{"formula": "BiCuGeTe", "sg": "R3m, no. 160", "xc": "DFT-PBEsol", "unit cell volume (hexagonal axes, Z = 3) [Å³]": 335.4}
{"formula": "MoNb₂Se₈W", "sg": "Pm, no. 6", "xc": "rev-vdW-DF2", "cell volume V [Å³]": 252.5, "number of formula units Z": 1}
{"formula": "AgCa₈Zn₃", "sg": "P422, no. 89", "xc": "DFT-r2SCAN", "conventional cell volume [Å³]": 372.1, "number of atoms in the cell": 12}
{"formula": "Al₃Pd₄", "sg": "Immm, no. 71", "xc": "DFT-r2SCAN", "unit cell volume (14 atoms) [Å³]": 204.5}
{"formula": "Cu₃S₂Se", "sg": "Cmcm, no. 63", "xc": "r2SCAN+rVV10", "conventional cell volume (24 atoms) [Å³]": 423.6, "volume per atom [Å³]": 17.65}
{"formula": "MgTi2O4", "sg": "Cmcm", "xc": "SevenNet-l3i5 (machine-learned potential)", "volume of the conventional unit cell (28 atoms) [Å³]": 280.1}
{"formula": "Al₂B₃N₅", "sg": "I4̄m2, no. 119", "xc": "PET-MAD-S 1.6 (machine-learned potential)", "unit cell volume [Å³]": 150.7, "number of formula units Z": 2, "volume per atom [Å³]": 7.535}
{"formula": "GaNaO₄Pb₂", "sg": "I4̄2m, no. 121", "xc": "DFT (LDA)", "cell volume (16 atoms) [Å³]": 267.7}
{"formula": "α-CsReO4", "sg": "I41/amd", "xc": "DFT-PBEsol", "conventional cell volume (24 atoms) [Å³]": 507.8}
{"formula": "CoAl", "sg": "P3m1", "xc": "EAM (force field)", "remark": "doubtful: it relaxed to a cell whose proportions differ from the given one's by over 8%", "volume of the conventional unit cell (4 atoms) [Å³]": 54.60}
{"formula": "Al₃HfPd₄", "sg": "R3̄m, no. 166", "xc": "DFT-r2SCAN", "conventional cell volume (hexagonal axes, Z = 3) [Å³]": 367.0}
{"formula": "KAgO", "sg": "I4/mmm", "xc": "DFT-HSE06", "unit cell volume (24 atoms) [Å³]": 542.2}
{"formula": "Cu2InGaSe4", "sg": "I-4", "xc": "PET-MAD-S 1.6 (machine-learned potential)", "unit cell volume [Å³]": 371.4, "number of formula units Z": 2, "volume per atom [Å³]": 23.22}
{"formula": "NbSe₄Ta", "sg": "P6̄m2, no. 187", "xc": "r2SCAN+rVV10", "cell volume [Å³]": 133.9, "number of formula units Z": 1}
{"formula": "Li3IrH6", "sg": "Im-3m", "xc": "DFT-r2SCAN", "cell volume V [Å³]": 1094, "number of formula units Z": 8}
{"formula": "rutile hafnium(IV) oxide", "xc": "SevenNet-l3i5 (machine-learned potential)", "unit cell volume (6 atoms) [Å³]": 76.34}
{"formula": "Co2Pd2Zn9", "sg": "I-43m", "xc": "DFT-r2SCAN", "unit-cell volume (52 atoms) [Å³]": 727.5, "volume per atom [Å³]": 13.99}
{"formula": "WZ gallium monoarsenide", "xc": "revTPSS", "unit cell volume [Å³]": 91.08, "number of formula units Z": 2}
{"formula": "CoSbF6", "sg": "P-3", "xc": "r2SCAN+U+rVV10", "unit-cell volume (Z = 4) [Å³]": 449.9}
{"formula": "Sr2AgAuBi2", "sg": "P-4m2", "xc": "DFT-r2SCAN", "cell volume (6 atoms) [Å³]": 182.7, "volume per atom [Å³]": 30.44}
{"formula": "potassium germanium fluoride", "sg": "P3̄m1, no. 164", "xc": "DFT-r2SCAN", "cell volume [Å³]": 125.8, "number of formula units Z": 1}
{"formula": "Heusler MnRh₂Sn", "sg": "Fm3̄m, no. 225", "xc": "r2SCAN+rVV10", "volume of the conventional unit cell [Å³]": 241.9, "number of formula units Z": 4, "volume per atom [Å³]": 15.12}
{"formula": "Fe3Rh4Si", "sg": "I4/mmm", "xc": "DFT-PBEsol", "remark": "doubtful: it relaxed to a cell whose proportions differ from the given one's by over 8%", "volume of the conventional unit cell [Å³]": 203.2, "number of formula units Z": 2}
{"formula": "niobium(IV) bromide", "sg": "C2/m, no. 12", "xc": "DFT-PBE", "cell volume [Å³]": 735.8, "number of formula units Z": 4, "volume per atom [Å³]": 36.79}
{"formula": "beta-trigermanium tetranitride", "sg": "P6₃/m, no. 176", "xc": "PET-OMat-S+D3(BJ) (machine-learned potential)", "unit cell volume (14 atoms) [Å³]": 174.9}
{"formula": "HgMgTe₄Zn₂", "sg": "P4̄m2, no. 115", "xc": "PBE+D3", "unit cell volume [Å³]": 257.1, "number of formula units Z": 1}
{"formula": "Mo₂Ru₃", "sg": "R3̄m, no. 166", "xc": "DFT-PBE", "cell volume (hexagonal axes, 15 atoms) [Å³]": 219.8}
{"formula": "HfO₅Y₂", "sg": "Pnma, no. 62", "xc": "DFT-r2SCAN", "unit cell volume (Z = 4) [Å³]": 438.1}
{"formula": "Mg₃S₂Se", "sg": "P3̄m1, no. 164", "xc": "PBE0", "cell volume (Z = 1) [Å³]": 110.8}
{"formula": "imiterite (Ag₂HgS₂)", "sg": "P2₁/c, no. 14", "xc": "DFT-r2SCAN", "cell volume V (Z = 2) [Å³]": 207.5, "volume per atom [Å³]": 20.75}
{"formula": "Co₃Pd₂RuSi₃", "sg": "Amm2, no. 38", "xc": "DFT-PBEsol", "unit cell volume [Å³]": 217.5, "number of atoms in the cell": 18, "volume per atom [Å³]": 12.09}
{"formula": "MgO₆Zn₅", "sg": "R3, no. 146", "xc": "MACE-MPA-0+D3(BJ) (machine-learned potential)", "unit cell volume (hexagonal axes) [Å³]": 435.3, "number of formula units Z": 3, "volume per atom [Å³]": 12.09}